Simulation summary

Task: estimate the DFT (r2SCAN) result for MnMgLaSi2 (space group I-4m2).
Answer: energy above hull (E_hull) 21 meV atom⁻¹, energy of cohesion 4.20 eV per atom, electronic density of states at the Fermi level N(E_F) 0.28 per eV per atom, bare Sommerfeld coefficient 3.35 mJ/(mol K²) and mass per unit volume 4.56 g/cm³

Q: What does DFT (r2SCAN) give for CuAgGa (space group P4/nmm)?
A: The energy above hull (E_hull) is 68 meV atom⁻¹, the energy of cohesion is 3.21 eV per atom, the electronic density of states at the Fermi level N(E_F) is 0.23 per eV per atom, the bare Sommerfeld coefficient is 1.65 mJ/(mol K²) and the mass per unit volume is 9.09 g/cm³.

Task: estimate the PBEsol+DMFT result for AlNbHf2 (space group Cmcm) (-3% uniaxial strain along [001]).
Answer: electronic specific heat coefficient 6.268 mJ/(mol K²)

Q: What does DFT (r2SCAN) give for C11b CuHf2?
A: The energy above hull (E_hull) is 0.0 meV atom⁻¹, the energy of cohesion is 5.69 eV per atom, the electronic density of states at the Fermi level N(E_F) is 0.47 per eV per atom, the bare Sommerfeld coefficient is 3.33 mJ/(mol K²), the mass per unit volume is 12.56 g/cm³ and the E_form (SOC) is -0.158 eV per atom.

As measured, Cu3AsSe4 (I-42m) has a standard entropy of 325 J/(mol K) (298 K, EMF).
Q: What does DFT (r2SCAN) give for Cu3AsSe4 (space group P-43m)?
A: The linear CTE α_avg (300 K) is 10.16 ppm/°C, the Grüneisen parameter at 300 K is 1.134, the heat capacity at constant pressure (300 K) is 195.04 J/(mol K) and the entropy S at T = 298.15 K is 310.40 J/(mol K).

Q: What does DFT (r2SCAN) give for Mg2MnPd5 (space group Pbam)?
A: The energy above hull (E_hull) is 8 meV atom⁻¹, the energy of cohesion is 3.97 eV per atom, the electronic density of states at the Fermi level N(E_F) is 0.29 per eV per atom, the bare Sommerfeld coefficient is 5.36 mJ/(mol K²) and the mass per unit volume is 8.66 g/cm³.

Q: What does PBEsol+DMFT give for MnCoB2 (space group Pmc21) (at 6 GPa)?
A: The electronic specific heat coefficient is 15.608 mJ/(mol K²).

Task: estimate the DFT (r2SCAN) result for Ba3Cu2Al7 (space group R-3m).
Answer: energy above hull (E_hull) 89 meV atom⁻¹, energy of cohesion 3.48 eV per atom, electronic density of states at the Fermi level N(E_F) 0.43 per eV per atom, bare Sommerfeld coefficient 12.2 mJ/(mol K²) and mass per unit volume 4.47 g/cm³

Q: What does r2SCAN+U give for Ni2CoP2O8 (space group P2_1)?
A: The isochoric heat capacity C_V at T = 50 K is 23 J/(mol K), the isochoric heat capacity C_V at T = 100 K is 83 J/(mol K), the isochoric heat capacity C_V at T = 200 K is 168 J/(mol K), the isochoric heat capacity C_V at T = 298 K is 217 J/(mol K), the isochoric heat capacity C_V at T = 600 K is 283 J/(mol K) and the isochoric heat capacity C_V at T = 1000 K is 308 J/(mol K).

When MoBr3 (phase not stated) is measured, the standard entropy is 175 J/(mol K) (298 K).
Q: What does r2SCAN+U+rVV10 give for molybdenum tribromide (MoBr3) (space group P6_3/mcm)?
A: The vibrational contribution to the entropy at 50 K is 29.6 J/(mol K), the vibrational contribution to the entropy at 100 K is 69.2 J/(mol K), the vibrational contribution to the entropy at 200 K is 126.4 J/(mol K), the vibrational contribution to the entropy at 298 K is 163.6 J/(mol K), the vibrational contribution to the entropy at 600 K is 232.0 J/(mol K) and the vibrational contribution to the entropy at 1000 K is 282.4 J/(mol K).

Task: estimate the r2SCAN, harmonic, at constant volume result for CaC6 (space group P6/mmm).
Answer: harmonic vibrational heat capacity at 298 K calculated with r2SCAN 83.3 J/(mol K)

Task: estimate the DFT (r2SCAN) result for V3S5 (space group P-1).
Answer: energy above hull (E_hull) 25 meV atom⁻¹, energy of cohesion 4.75 eV per atom, electronic density of states at the Fermi level N(E_F) 0.35 per eV per atom, bare Sommerfeld coefficient 6.56 mJ/(mol K²) and mass per unit volume 3.67 g/cm³

Q: What does PBEsol+DMFT give for PdCaF5 (space group Immm)?
A: The electronic specific heat coefficient is 22.442 mJ/(mol K²).

Task: estimate the r2SCAN+U result for MoMn2CaBa4O12 (space group R3m).
Answer: isochoric heat capacity C_V at T = 50 K 98 J/(mol K), isochoric heat capacity C_V at T = 100 K 200 J/(mol K), isochoric heat capacity C_V at T = 200 K 330 J/(mol K), isochoric heat capacity C_V at T = 298 K 398 J/(mol K), isochoric heat capacity C_V at T = 600 K 468 J/(mol K) and isochoric heat capacity C_V at T = 1000 K 486 J/(mol K)

Q: What does PBEsol, harmonic give for D03 triiron aluminide (Fe3Al)?
A: The top-to-bottom frequency ratio of the lowest-lying gap in the PBEsol phonon spectrum (1 when there is no gap) is 1.17, the PBEsol zero-point energy is 44.6 meV atom⁻¹ and the phonon entropy at 298 K calculated with the PBEsol functional is 99.2 J/(mol K).

Task: estimate the r2SCAN+rVV10, harmonic, at constant volume result for Ti9Cd2Tl2Al2C5 (space group R3m).
Answer: harmonic vibrational heat capacity at 298 K calculated with r2SCAN 400 J/(mol K)